1. Mg3Zn2Sn [P4/mmm]: DFT-HSE06 (remark: doubtful) density of electronic states g(E) within roughly 0.4 eV on either side of the Fermi level 0.306 states/eV per atom
2. calcium hypophosphite [C2/c, #15]: r²SCAN+rVV10 E_exf per unit area 12.6 meV/Å², E_exf 21 meV/atom, ionisation energy of the monolayer 6.66 eV, electron affinity EEA of the free-standing monolayer 0.36 eV
3. intermetallic WRuNi2 [I-4m2, #119]: DFT-PBEsol ΘD (elastic) 426.3 K
4. GdSeBr [Pmmn, #59]: r²SCAN+rVV10 shifted to the HSE06 gap static index of refraction (electronic only) 2.24, ε∞ 5.02, real part of the complex refractive index at 589 nm 2.37, static electronic birefringence 0.187, birefringence (λ = 589 nm) 0.260, Abbe's number 12